Computed values

We ran r2SCAN on the cesium silver palladium oxide Cs2AgPdO4 in Amm2, No. 38 and found that its O 2p orbital occupancy per atom is 5.0 and its mean energy of the filled oxygen 2p states measured from the valence band edge is -2.74 eV.
We ran r2SCAN on La2CuPN in P21/m and found that its P 3p orbital occupancy per atom is 4.0, its normalized first moment of the occupied P 3p projected density of states about EF is -3.08 eV, its N 2p orbital occupancy per atom is 4.0 and its normalized first moment of the occupied N 2p projected density of states about EF is -3.36 eV.
When C16H17NSi in P21/m is calculated with r2SCAN+rVV10, the N 2p orbital occupancy per atom is 3.5, the mean energy of the filled nitrogen 2p states measured from the valence band edge is -3.57 eV, the H 1s orbital occupancy per atom is 0.7, the mean energy of the filled hydrogen 1s states measured from the valence band edge is -5.53 eV, the Si 3p orbital occupancy per atom is 1.8 and the mean energy of the filled silicon 3p states measured from the valence band edge is -3.54 eV.
When the strontium nickel zinc arsenide Sr2NiZn2As3 in P63/mmc, No. 194 is calculated with r2SCAN, the As 4p orbital occupancy per atom is 4.7 and the normalized first moment of the occupied As 4p projected density of states about EF is -2.60 eV.
When the rubidium europium zirconium fluoride RbEuZrF7 in Cmcm, No. 63 is calculated with r2SCAN, the Zr 4d orbital occupancy per atom is 1.5, the mean energy of the filled zirconium 4d states measured from the valence band edge is -9.10 eV, the F 2p orbital occupancy per atom is 5.6 and the mean energy of the filled fluorine 2p states measured from the valence band edge is -8.00 eV.
We ran r2SCAN+rVV10 on C13H10Br2N2 in C2/c and found that its Br 4p orbital occupancy per atom is 5.1 and its mean energy of the filled bromine 4p states measured from the valence band edge is -1.03 eV.
When La2CrPdAs2O2 in P-4m2, No. 115 is calculated with r2SCAN, the Pd 4d orbital occupancy per atom is 9.2, the normalized first moment of the occupied Pd 4d projected density of states about EF is -3.65 eV, the As 4s orbital occupancy per atom is 1.6, the normalized first moment of the occupied As 4s projected density of states about EF is -11.42 eV, the As 4p orbital occupancy per atom is 3.8 and the normalized first moment of the occupied As 4p projected density of states about EF is -3.33 eV.
When intermetallic Sr2RhPd3Sn4 in P-4m2, No. 115 is calculated with r2SCAN, the Rh 4d orbital occupancy per atom is 8.5, the normalized first moment of the occupied Rh 4d projected density of states about EF is -2.26 eV, the Pd 4d orbital occupancy per atom is 9.4, the normalized first moment of the occupied Pd 4d projected density of states about EF is -3.33 eV, the Sn 5s orbital occupancy per atom is 1.5 and the normalized first moment of the occupied Sn 5s projected density of states about EF is -7.56 eV.
We ran r2SCAN+rVV10 on the strontium copper scandium telluride SrCuScTe3 in P21/m, No. 11 and found that its Cu 3d orbital occupancy per atom is 9.8, its mean energy of the filled copper 3d states measured from the valence band edge is -2.48 eV, its Sc 3d orbital occupancy per atom is 1.7, its mean energy of the filled scandium 3d states measured from the valence band edge is -2.76 eV, its Te 5s orbital occupancy per atom is 1.8 and its mean energy of the filled tellurium 5s states measured from the valence band edge is -11.33 eV.
When C21H13BF2N2S in P-1, No. 2 is calculated with r2SCAN+rVV10, the C 2p orbital occupancy per atom is 2.8, the mean energy of the filled carbon 2p states measured from the valence band edge is -5.05 eV, the H 1s orbital occupancy per atom is 0.7, the mean energy of the filled hydrogen 1s states measured from the valence band edge is -6.30 eV, the B 2p orbital occupancy per atom is 1.1 and the mean energy of the filled boron 2p states measured from the valence band edge is -7.29 eV.
We ran r2SCAN+rVV10 on C7H11NO7 in P21, No. 4 and found that its N 2p orbital occupancy per atom is 3.9 and its mean energy of the filled nitrogen 2p states measured from the valence band edge is -6.58 eV.
When ordered Rb0.5K0.5Cl3 in P2/m, No. 10 is calculated with r2SCAN+rVV10, the Rb 4p orbital occupancy per atom is 6.0, the mean energy of the filled rubidium 4p states measured from the valence band edge is -8.73 eV, the K 3p orbital occupancy per atom is 6.0, the mean energy of the filled potassium 3p states measured from the valence band edge is -11.75 eV, the Cl 3p orbital occupancy per atom is 5.3 and the mean energy of the filled chlorine 3p states measured from the valence band edge is -1.68 eV.
When Co2N in Pbcn is calculated with r2SCAN, the Co 3d orbital occupancy per atom is 7.7, the normalized first moment of the occupied Co 3d projected density of states about EF is -2.28 eV, the N 2p orbital occupancy per atom is 4.2 and the normalized first moment of the occupied N 2p projected density of states about EF is -7.17 eV.
We ran r2SCAN on Rb3AcSb2O6 in P-3m1, No. 164 and found that its Rb 4p orbital occupancy per atom is 5.9, its mean energy of the filled rubidium 4p states measured from the valence band edge is -9.90 eV, its Ac 6d orbital occupancy per atom is 1.3, its mean energy of the filled actinium 6d states measured from the valence band edge is -2.48 eV, its Ac 5f orbital occupancy per atom is 0.6 and its mean energy of the filled actinium 5f states measured from the valence band edge is -1.81 eV.
We ran r2SCAN on CoRu2Ga3 in P4/mmm and found that its Co 3d orbital occupancy per atom is 8.0, its normalized first moment of the occupied Co 3d projected density of states about EF is -1.66 eV, its Ru 4d orbital occupancy per atom is 7.5, its normalized first moment of the occupied Ru 4d projected density of states about EF is -2.09 eV, its Ga 4s orbital occupancy per atom is 1.0 and its normalized first moment of the occupied Ga 4s projected density of states about EF is -7.54 eV.
We ran r2SCAN+U on SrHo2CuO5 in Pnma and found that its Ho 5d orbital occupancy per atom is 1.3, its mean energy of the filled holmium 5d states measured from the valence band edge is -2.86 eV, its Cu 3d orbital occupancy per atom is 9.2, its mean energy of the filled copper 3d states measured from the valence band edge is -3.56 eV, its O 2p orbital occupancy per atom is 5.1 and its mean energy of the filled oxygen 2p states measured from the valence band edge is -2.10 eV.
We ran r2SCAN on HoHP4O12 in P21/c, No. 14 and found that its Ho 5d orbital occupancy per atom is 1.1, its mean energy of the filled holmium 5d states measured from the valence band edge is -3.40 eV, its H 1s orbital occupancy per atom is 0.4, its mean energy of the filled hydrogen 1s states measured from the valence band edge is -7.26 eV, its P 3p orbital occupancy per atom is 1.1 and its mean energy of the filled phosphorus 3p states measured from the valence band edge is -5.66 eV.
We ran r2SCAN on intermetallic MgHf2Rh4Zn in R-3m, No. 166 and found that its Hf 5d orbital occupancy per atom is 3.0, its normalized first moment of the occupied Hf 5d projected density of states about EF is -3.33 eV, its Rh 4d orbital occupancy per atom is 8.5, its normalized first moment of the occupied Rh 4d projected density of states about EF is -3.11 eV, its Zn 3d orbital occupancy per atom is 10 and its normalized first moment of the occupied Zn 3d projected density of states about EF is -7.37 eV.
We ran r2SCAN on the yttrium indium neptunium oxide Y2InNpO8 in Cmmm, No. 65 and found that its Y 4d orbital occupancy per atom is 1.1, its mean energy of the filled yttrium 4d states measured from the valence band edge is -2.22 eV, its In 5s orbital occupancy per atom is 0.6, its mean energy of the filled indium 5s states measured from the valence band edge is -4.87 eV, its In 5p orbital occupancy per atom is 0.7 and its mean energy of the filled indium 5p states measured from the valence band edge is -2.73 eV.
We ran r2SCAN on intermetallic La2Ir2Al in C2/c, No. 15 and found that its Al 3p orbital occupancy per atom is 2.0 and its normalized first moment of the occupied Al 3p projected density of states about EF is -2.80 eV.
When intermetallic ZrPdIn2 in Cmcm, No. 63 is calculated with r2SCAN, the In 5p orbital occupancy per atom is 2.3 and the normalized first moment of the occupied In 5p projected density of states about EF is -3.32 eV.
We ran r2SCAN on the calcium iron germanide Ca3Fe2Ge7 in Cmmm, No. 65 and found that its Fe 3d orbital occupancy per atom is 6.9, its normalized first moment of the occupied Fe 3d projected density of states about EF is -2.47 eV, its Ge 4s orbital occupancy per atom is 1.6, its normalized first moment of the occupied Ge 4s projected density of states about EF is -8.50 eV, its Ge 4p orbital occupancy per atom is 3.0 and its normalized first moment of the occupied Ge 4p projected density of states about EF is -2.94 eV.
When intermetallic La6Fe2Au in Immm, No. 71 is calculated with r2SCAN, the Au 5d orbital occupancy per atom is 9.5 and the normalized first moment of the occupied Au 5d projected density of states about EF is -4.66 eV.
When intermetallic Fe2Pt9In in P4/mmm, No. 123 is calculated with r2SCAN, the Fe 3d orbital occupancy per atom is 6.3, the normalized first moment of the occupied Fe 3d projected density of states about EF is -4.18 eV, the Pt 5d orbital occupancy per atom is 9.0, the normalized first moment of the occupied Pt 5d projected density of states about EF is -3.48 eV, the In 5s orbital occupancy per atom is 1.2 and the normalized first moment of the occupied In 5s projected density of states about EF is -6.47 eV.
We ran r2SCAN on Sr2AuGe2 in C2/m and found that its Au 5d orbital occupancy per atom is 9.7, its normalized first moment of the occupied Au 5d projected density of states about EF is -4.79 eV, its Ge 4s orbital occupancy per atom is 1.6, its normalized first moment of the occupied Ge 4s projected density of states about EF is -8.21 eV, its Ge 4p orbital occupancy per atom is 3.6 and its normalized first moment of the occupied Ge 4p projected density of states about EF is -2.08 eV.
When the yttrium aluminum iridium oxide YAlIrO6 in P-31c, No. 163 is calculated with r2SCAN, the O 2p orbital occupancy per atom is 4.9 and the mean energy of the filled oxygen 2p states measured from the valence band edge is -3.21 eV.
When intermetallic PaNiRh2 in P4/mmm, No. 123 is calculated with r2SCAN, the Pa 6d orbital occupancy per atom is 3.3, the normalized first moment of the occupied Pa 6d projected density of states about EF is -3.43 eV, the Pa 5f orbital occupancy per atom is 1.7, the normalized first moment of the occupied Pa 5f projected density of states about EF is -2.19 eV, the Ni 3d orbital occupancy per atom is 8.8 and the normalized first moment of the occupied Ni 3d projected density of states about EF is -1.69 eV.
When Pt3AlO8 in R-3m is calculated with r2SCAN+rVV10, the Pt 5d orbital occupancy per atom is 7.5, the normalized first moment of the occupied Pt 5d projected density of states about EF is -3.74 eV, the Al 3p orbital occupancy per atom is 0.6, the normalized first moment of the occupied Al 3p projected density of states about EF is -4.57 eV, the O 2p orbital occupancy per atom is 4.8 and the normalized first moment of the occupied O 2p projected density of states about EF is -3.64 eV.
We ran r2SCAN+U on CoSn(PO4)2 in P21/m, No. 11 and found that its P 3p orbital occupancy per atom is 1.1, its mean energy of the filled phosphorus 3p states measured from the valence band edge is -6.04 eV, its O 2p orbital occupancy per atom is 5.0 and its mean energy of the filled oxygen 2p states measured from the valence band edge is -3.89 eV.
We ran r2SCAN+rVV10 on C14H12F3NO4 in P-1, No. 2 and found that its N 2p orbital occupancy per atom is 3.6, its mean energy of the filled nitrogen 2p states measured from the valence band edge is -4.15 eV, its F 2p orbital occupancy per atom is 5.2 and its mean energy of the filled fluorine 2p states measured from the valence band edge is -6.49 eV.
When intermetallic LaPdGa6 in P4/mmm, No. 123 is calculated with r2SCAN, the La 5d orbital occupancy per atom is 2.1, the normalized first moment of the occupied La 5d projected density of states about EF is -2.70 eV, the La 4f orbital occupancy per atom is 0.2, the normalized first moment of the occupied La 4f projected density of states about EF is -1.35 eV, the Pd 4d orbital occupancy per atom is 9.2 and the normalized first moment of the occupied Pd 4d projected density of states about EF is -3.93 eV.
When intermetallic HfRhIn in P-62m, No. 189 is calculated with r2SCAN, the In 5p orbital occupancy per atom is 2.3 and the normalized first moment of the occupied In 5p projected density of states about EF is -2.99 eV.